Computed values

crystal & case & method & remark & result \\
\hline
non-crystalline indium-gallium-zinc-oxygen (14.3 at.% In, 14.3 at.% Ga, 14.3 at.% Zn and 57.1 at.% O) & Ir replacing Ga & HSE06 hybrid DFT & this method missed its lab check; a learned potential made the glass; often inside a band & standard deviation over sites of the vertical charge transition level above the VBM, charge +1 to 0 0.07 eV \\
non-crystalline germanium-oxygen (33.3 at.% Ge and 66.7 at.% O) & C replacing Ge & HSE06 hybrid DFT & this method missed its lab check; a learned potential made the glass; only 2 of 6 sites gave a value & standard deviation over sites of the vertical charge transition level above the VBM, charge -1 to -2 0.04 eV \\
non-crystalline Si$_3$N$_4$ & S replacing Si & HSE06 hybrid DFT & this method missed its lab check in oxides; a learned potential made the glass & standard deviation over sites of the vertical charge transition level above the VBM, charge +1 to 0 0.55 eV; standard deviation over sites of the vertical charge transition level above the VBM, charge -1 to 0 0.18 eV \\